Task: estimate the r²SCAN result for Eu1 Si1 Zn1 (space group P6₃/mmc).
Answer: unscreened Drude ħω_p 2.35 eV, smallest principal value of unscreened ħω_p 1.85 eV, position of the lowest plasmon resonance 13.06 eV, solar absorptance of an opaque sample 56 %, VLT (10 nm film) 33 % and width of the photon-energy range with hyperbolic dispersion 0.00 eV

Q: What does r²SCAN give for Al4 Ba1 Ru1 (space group Pmma)?
A: The unscreened Drude ħω_p is 3.70 eV, the smallest principal value of unscreened ħω_p is 2.18 eV, the position of the lowest plasmon resonance is 12.73 eV, the solar absorptance of an opaque sample is 49 %, the VLT (10 nm film) is 32 % and the width of the photon-energy range with hyperbolic dispersion is 0.00 eV.